Calculated properties

## Bi$_{2}$ZrS$_{5}$ [Cmcm, orthorhombic]
r2SCAN+rVV10 results
Bi-site V$_{zz}$: -19.6 ×10²¹ V/m²
η$_{Q}$(Bi): 0.73
Bi quadrupolar coupling constant C$_{Q}$ (absolute value): 200 MHz
frequency of the uppermost Bi NQR line: 31.8 MHz
Zr-site V$_{zz}$: 7.41 ×10²¹ V/m²
η$_{Q}$(Zr): 0.84

## CaAu$_{2}$Ga$_{3}$ [C2/m, monoclinic]
r2SCAN meta-GGA results
Ca-site V$_{zz}$: 1.45 ×10²¹ V/m²
η$_{Q}$(Ca): 0.47
Ca quadrupolar coupling constant C$_{Q}$ (absolute value): 1.43 MHz
frequency of the uppermost Ca NQR line: 0.300 MHz

## V$_{5}$Sb$_{4}$ [I4/m, tetragonal]
r2SCAN meta-GGA results
Sb-site V$_{zz}$: -15.6 ×10²¹ V/m²
η$_{Q}$(Sb): 0.00
Sb quadrupolar coupling constant C$_{Q}$ (absolute value): 205 MHz
frequency of the uppermost Sb NQR line: 61.5 MHz

## Ta$_{2}$FePd [P4/mmm, tetragonal]
r2SCAN meta-GGA results
Ta-site V$_{zz}$: 1.45 ×10²¹ V/m²
η$_{Q}$(Ta): 0.00
Ta quadrupolar coupling constant C$_{Q}$ (absolute value): 111 MHz
frequency of the uppermost Ta NQR line: 23.8 MHz
Fe-site V$_{zz}$: -0.57 ×10²¹ V/m²
η$_{Q}$(Fe): 0.00

## BaNdAgTe$_{2}$Se [Cmcm, orthorhombic]
r2SCAN+rVV10 results
Te-site V$_{zz}$: 14.2 ×10²¹ V/m²
η$_{Q}$(Te): 0.01
Se-site V$_{zz}$: 9.30 ×10²¹ V/m²
η$_{Q}$(Se): 1

## Cs$_{2}$ZnBiH [P2$_{1}$/m, monoclinic]
r2SCAN+rVV10 results
Zn-site V$_{zz}$: 14.7 ×10²¹ V/m²
η$_{Q}$(Zn): 0.17
Zn quadrupolar coupling constant C$_{Q}$ (absolute value): 43.3 MHz
frequency of the uppermost Zn NQR line: 12.9 MHz
Bi-site V$_{zz}$: 28.3 ×10²¹ V/m²
η$_{Q}$(Bi): 0.55

## ZrCoZn$_{11}$ [C2/m, monoclinic]
r2SCAN meta-GGA results
Zr-site V$_{zz}$: -4.17 ×10²¹ V/m²
η$_{Q}$(Zr): 0.04
Zr quadrupolar coupling constant C$_{Q}$ (absolute value): 17.7 MHz
frequency of the uppermost Zr NQR line: 5.32 MHz
Co-site V$_{zz}$: 3.33 ×10²¹ V/m²
η$_{Q}$(Co): 0.39

## Zr$_{2}$TiInC [P4/mmm, tetragonal]
r2SCAN meta-GGA results
Zr-site V$_{zz}$: -20.7 ×10²¹ V/m²
η$_{Q}$(Zr): 0.02
Zr quadrupolar coupling constant C$_{Q}$ (absolute value): 88.2 MHz
frequency of the uppermost Zr NQR line: 26.5 MHz
Ti-site V$_{zz}$: -12.7 ×10²¹ V/m²
η$_{Q}$(Ti): 0.00

## Tm$_{3}$PbC [Pm$\bar{3}$m, cubic]
r2SCAN meta-GGA results
Pb-site V$_{zz}$: 0.00 ×10²¹ V/m²
C-site V$_{zz}$: 0.00 ×10²¹ V/m²

## Sc4GeCSb [Cmcm]
r2SCAN meta-GGA results
Ge-site V$_{zz}$: -4.27 ×10²¹ V/m²
η$_{Q}$(Ge): 0.03
Ge quadrupolar coupling constant C$_{Q}$ (absolute value): 20.2 MHz
frequency of the uppermost Ge NQR line: 3.37 MHz
C-site V$_{zz}$: 0.69 ×10²¹ V/m²
η$_{Q}$(C): 0.00

## Hf6C5O [C2/m]
r2SCAN meta-GGA results
O-site V$_{zz}$: -0.06 ×10²¹ V/m²
η$_{Q}$(O): 0.40
O quadrupolar coupling constant C$_{Q}$ (absolute value): 0.036 MHz
frequency of the uppermost O NQR line: 0.011 MHz

## FrBrF$_{4}$ [Immm, orthorhombic]
r2SCAN meta-GGA results
Fr-site V$_{zz}$: -8.58 ×10²¹ V/m²
η$_{Q}$(Fr): 0.42

## La$_{2}$FeSn$_{4}$ [Amm2, orthorhombic]
r2SCAN meta-GGA results
Fe-site V$_{zz}$: -1.50 ×10²¹ V/m²
η$_{Q}$(Fe): 0.25

## KNaTl$_{2}$Cl$_{8}$ [I$\bar{4}$, tetragonal]
r2SCAN+rVV10 results
K-site V$_{zz}$: 0.051 ×10²¹ V/m²
η$_{Q}$(K): 0.00
K quadrupolar coupling constant C$_{Q}$ (absolute value): 0.075 MHz
frequency of the uppermost K NQR line: 0.038 MHz
Na-site V$_{zz}$: 0.167 ×10²¹ V/m²
η$_{Q}$(Na): 0.00

## Ca$_{5}$Ga$_{2}$As$_{6}$ [Pbam, orthorhombic]
r2SCAN meta-GGA results
Ga-site V$_{zz}$: 6.23 ×10²¹ V/m²
η$_{Q}$(Ga): 0.05
Ga quadrupolar coupling constant C$_{Q}$ (absolute value): 25.8 MHz
frequency of the uppermost Ga NQR line: 12.9 MHz

## NbVGaC [P6$_{3}$mc, hexagonal]
r2SCAN meta-GGA results
C-site V$_{zz}$: 0.16 ×10²¹ V/m²
η$_{Q}$(C): 0.00

## MnPdAu$_{2}$ [I$\bar{4}$m2, tetragonal]
r2SCAN meta-GGA results
Mn-site V$_{zz}$: -1.17 ×10²¹ V/m²
η$_{Q}$(Mn): 0.00
Mn quadrupolar coupling constant C$_{Q}$ (absolute value): 9.31 MHz
frequency of the uppermost Mn NQR line: 2.79 MHz
Pd-site V$_{zz}$: 2.83 ×10²¹ V/m²
η$_{Q}$(Pd): 0.00

## HfTiP2 [P-3m1]
r2SCAN meta-GGA results
Hf-site V$_{zz}$: -7.61 ×10²¹ V/m²
η$_{Q}$(Hf): 0.00
Hf quadrupolar coupling constant C$_{Q}$ (absolute value): 620 MHz
frequency of the uppermost Hf NQR line: 133 MHz
Ti-site V$_{zz}$: -1.81 ×10²¹ V/m²
η$_{Q}$(Ti): 0.00

## NbSiAs [P4/nmm]
r2SCAN meta-GGA results
As-site V$_{zz}$: 2.13 ×10²¹ V/m²
η$_{Q}$(As): 0.00
As quadrupolar coupling constant C$_{Q}$ (absolute value): 16.0 MHz
frequency of the uppermost As NQR line: 8.02 MHz

## CoSn$_{2}$ [Cmce, orthorhombic]
r2SCAN meta-GGA results
Co-site V$_{zz}$: 0.80 ×10²¹ V/m²
η$_{Q}$(Co): 0.93
Co quadrupolar coupling constant C$_{Q}$ (absolute value): 8.13 MHz
frequency of the uppermost Co NQR line: 1.58 MHz

## Ba2Pt4CuZn3 [P-4m2]
r2SCAN meta-GGA results
Ba-site V$_{zz}$: 2.04 ×10²¹ V/m²
η$_{Q}$(Ba): 0.81
Ba quadrupolar coupling constant C$_{Q}$ (absolute value): 11.6 MHz
frequency of the uppermost Ba NQR line: 6.43 MHz
Cu-site V$_{zz}$: -0.35 ×10²¹ V/m²
η$_{Q}$(Cu): 0.00

## C$_{4}$H$_{4}$Br$_{2}$O$_{2}$ [Pbca, orthorhombic]
r2SCAN+rVV10 results
O-site V$_{zz}$: -18.4 ×10²¹ V/m²
η$_{Q}$(O): 0.44
O quadrupolar coupling constant C$_{Q}$ (absolute value): 11.4 MHz
frequency of the uppermost O NQR line: 3.30 MHz
Br-site V$_{zz}$: 76.4 ×10²¹ V/m²
η$_{Q}$(Br): 0.02

## NaAg$_{2}$BiI$_{6}$ [R3, rhombohedral]
r2SCAN+rVV10 results
Na-site V$_{zz}$: 0.054 ×10²¹ V/m²
η$_{Q}$(Na): 0.00
Na quadrupolar coupling constant C$_{Q}$ (absolute value): 0.136 MHz
frequency of the uppermost Na NQR line: 0.068 MHz
Bi-site V$_{zz}$: 3.28 ×10²¹ V/m²
η$_{Q}$(Bi): 0.00

## Cs2CaZn2O4 [C2/m]
r2SCAN meta-GGA results
Cs-site V$_{zz}$: -8.20 ×10²¹ V/m²
η$_{Q}$(Cs): 0.28
Cs quadrupolar coupling constant C$_{Q}$ (absolute value): 0.680 MHz
frequency of the uppermost Cs NQR line: 0.145 MHz
Ca-site V$_{zz}$: 6.21 ×10²¹ V/m²
η$_{Q}$(Ca): 0.38

## NdZnTl [P6$_{3}$/mmc, hexagonal]
r2SCAN meta-GGA results
Zn-site V$_{zz}$: 5.89 ×10²¹ V/m²
η$_{Q}$(Zn): 0.00
Zn quadrupolar coupling constant C$_{Q}$ (absolute value): 17.4 MHz
frequency of the uppermost Zn NQR line: 5.21 MHz
Tl-site V$_{zz}$: 11.6 ×10²¹ V/m²
η$_{Q}$(Tl): 0.00

## Ti$_{2}$CrMnIr$_{2}$Al$_{2}$ [P$\bar{4}$m2, tetragonal]
r2SCAN meta-GGA results
Al-site V$_{zz}$: -0.31 ×10²¹ V/m²
η$_{Q}$(Al): 0.60
Al quadrupolar coupling constant C$_{Q}$ (absolute value): 1.12 MHz
frequency of the uppermost Al NQR line: 0.315 MHz

## Mg$_{6}$Rh$_{5}$Bi [Immm, orthorhombic]
r2SCAN meta-GGA results
Bi-site V$_{zz}$: 25.1 ×10²¹ V/m²
η$_{Q}$(Bi): 0.03
Bi quadrupolar coupling constant C$_{Q}$ (absolute value): 256 MHz
frequency of the uppermost Bi NQR line: 42.7 MHz

## Pd13Sn2 [P-1]
r2SCAN meta-GGA results
Sn-site V$_{zz}$: 1.11 ×10²¹ V/m²
η$_{Q}$(Sn): 0.99

## RbEuBeF$_{6}$ [P2$_{1}$/m, monoclinic]
r2SCAN meta-GGA results
Rb-site V$_{zz}$: 1.52 ×10²¹ V/m²
η$_{Q}$(Rb): 0.40
Rb quadrupolar coupling constant C$_{Q}$ (absolute value): 4.89 MHz
frequency of the uppermost Rb NQR line: 2.51 MHz
Be-site V$_{zz}$: 0.064 ×10²¹ V/m²
η$_{Q}$(Be): 0.92

## MgGa$_{5}$ [Cm, monoclinic]
r2SCAN meta-GGA results
Mg-site V$_{zz}$: 0.34 ×10²¹ V/m²
η$_{Q}$(Mg): 0.57
Mg quadrupolar coupling constant C$_{Q}$ (absolute value): 1.63 MHz
frequency of the uppermost Mg NQR line: 0.463 MHz

## C8H16CuN6O7 [P-1]
r2SCAN+rVV10 results
Cu-site V$_{zz}$: -13.0 ×10²¹ V/m²
η$_{Q}$(Cu): 0.18
Cu quadrupolar coupling constant C$_{Q}$ (absolute value): 69.3 MHz
frequency of the uppermost Cu NQR line: 34.8 MHz

## LaSbF8 [P21/m]
r2SCAN meta-GGA results
La-site V$_{zz}$: 11.8 ×10²¹ V/m²
η$_{Q}$(La): 0.77
La quadrupolar coupling constant C$_{Q}$ (absolute value): 58.6 MHz
frequency of the uppermost La NQR line: 11.8 MHz
Sb-site V$_{zz}$: -6.00 ×10²¹ V/m²
η$_{Q}$(Sb): 0.30